DFT results

Pd30Ni5B4 (I4/m); DFT-PBEsol (remark: the magnetic order is undecided); largest atomic magnetic moment: 0.89 μ_B; magnetization: 0.16 T; unsigned degree of spin polarisation at EF: 51 %; lowest energy among non-FM spin configurations, referenced to FM: 2 meV per magnetic atom